First-principles data

Formula; Space group; Case; Functional; Remark; Result
LiSr3SbO6; R-3c; electrons; HSE06 with spin–orbit coupling; -; "thermopower S with 1e+18 carriers/cm³ at 300 K -378 μV/K; thermopower S with 1e+19 carriers/cm³ at 300 K -190 μV/K; thermopower S with 1e+20 carriers/cm³ at 300 K -58 μV/K"
HgI2-type ZnCl2; -; hole transport; r2SCAN with spin–orbit coupling; -; "thermopower S with 1e+18 carriers/cm³ at 300 K 674 μV/K; thermopower S with 1e+19 carriers/cm³ at 300 K 476 μV/K; thermopower S with 1e+20 carriers/cm³ at 300 K 287 μV/K; thermopower S with 1e+21 carriers/cm³ at 300 K 130 μV/K"
BaCaGeS4; No. 11; hole transport; HSE06 with spin–orbit coupling; -; "thermopower S with 1e+18 carriers/cm³ at 300 K 555 μV/K; thermopower S with 1e+19 carriers/cm³ at 300 K 359 μV/K; thermopower S with 1e+20 carriers/cm³ at 300 K 182 μV/K; thermopower S with 1e+21 carriers/cm³ at 300 K 42 μV/K"
C6H16N2O10Te2V2; P-1; holes; r2SCAN with spin–orbit coupling; -; "thermopower S with 1e+18 carriers/cm³ at 300 K 636 μV/K; thermopower S with 1e+19 carriers/cm³ at 300 K 437 μV/K; thermopower S with 1e+20 carriers/cm³ at 300 K 242 μV/K; thermopower S with 1e+21 carriers/cm³ at 300 K 66 μV/K"
NaMgSb; No. 129; hole transport; HSE06 with spin–orbit coupling; -; "thermopower S with 1e+18 carriers/cm³ at 300 K 419 μV/K; thermopower S with 1e+19 carriers/cm³ at 300 K 242 μV/K; thermopower S with 1e+20 carriers/cm³ at 300 K 143 μV/K; thermopower S with 1e+21 carriers/cm³ at 300 K 55 μV/K"
α-ThCl4; -; hole transport; HSE06 with spin–orbit coupling; -; "thermopower S with 1e+18 carriers/cm³ at 300 K 491 μV/K; thermopower S with 1e+19 carriers/cm³ at 300 K 296 μV/K; thermopower S with 1e+20 carriers/cm³ at 300 K 124 μV/K; thermopower S with 1e+21 carriers/cm³ at 300 K 40 μV/K"
BaGeN2; No. 64; conduction-band electrons; r2SCAN with spin–orbit coupling; -; "thermopower S with 1e+18 carriers/cm³ at 300 K -360 μV/K; thermopower S with 1e+19 carriers/cm³ at 300 K -175 μV/K; thermopower S with 1e+20 carriers/cm³ at 300 K -53 μV/K; thermopower S with 1e+21 carriers/cm³ at 300 K -52 μV/K"
CsGaHP3O10; No. 5; conduction-band electrons; r2SCAN with spin–orbit coupling; -; "thermopower S with 1e+18 carriers/cm³ at 300 K -403 μV/K; thermopower S with 1e+19 carriers/cm³ at 300 K -212 μV/K; thermopower S with 1e+20 carriers/cm³ at 300 K -68 μV/K"
CdIn4P4Se; R3m; electrons; HSE06 with spin–orbit coupling; -; "thermopower S with 1e+18 carriers/cm³ at 300 K -195 μV/K; thermopower S with 1e+19 carriers/cm³ at 300 K -63 μV/K"
LiYbAlF6; P-31c; holes; r2SCAN with spin–orbit coupling; "The undoped crystal's own electrons and holes change the coefficient by 10 μV/K or more up to 10²¹ per cm³ at 300 K, up to 10²¹ at 600 K and up to 10²¹ at 900 K, and the second set's often at heavier doping and lower temperature too. Those values, of which some even have their sign reversed, hang on the overlap, and on giving electrons and holes the same relaxation time. r2SCAN can close a real gap; The holes are so heavy that they may hop rather than move in bands, which the calculation assumes"; "thermopower S with 1e+18 carriers/cm³ at 300 K -37 μV/K; thermopower S with 1e+19 carriers/cm³ at 300 K -37 μV/K; thermopower S with 1e+20 carriers/cm³ at 300 K -38 μV/K; thermopower S with 1e+21 carriers/cm³ at 300 K -51 μV/K"
PtOF2; No. 29; hole transport; r2SCAN with spin–orbit coupling; "The undoped crystal's own electrons and holes change the coefficient by 10 μV/K or more up to 10¹⁸ per cm³ at 600 K and up to 10²⁰ at 900 K, and the second set's often at heavier doping and lower temperature too. Those values, of which some even have their sign reversed, hang on the gap, and on giving electrons and holes the same relaxation time. r2SCAN usually makes a gap too narrow. HSE06 gives these bands a gap of 2.24 eV; The holes are so heavy that they may hop rather than move in bands, which the calculation assumes"; "thermopower S with 1e+18 carriers/cm³ at 300 K 709 μV/K; thermopower S with 1e+19 carriers/cm³ at 300 K 511 μV/K; thermopower S with 1e+20 carriers/cm³ at 300 K 314 μV/K; thermopower S with 1e+21 carriers/cm³ at 300 K 128 μV/K"
BaNbF7; No. 11; conduction-band electrons; r2SCAN with spin–orbit coupling; The electrons are so heavy that they may hop rather than move in bands, which the calculation assumes; "thermopower S with 1e+18 carriers/cm³ at 300 K -796 μV/K; thermopower S with 1e+19 carriers/cm³ at 300 K -597 μV/K; thermopower S with 1e+20 carriers/cm³ at 300 K -399 μV/K; thermopower S with 1e+21 carriers/cm³ at 300 K -199 μV/K"